DFT results

Crystal & Symmetry & Functional & Product of resistivity and electron mean free path along the least favourable axis [×10⁻¹⁶ Ω m²] \\
\hline
orthorhombic magnesium rhodium telluride (Mg2RhTe) & Cmcm & r2SCAN & 37.2 \\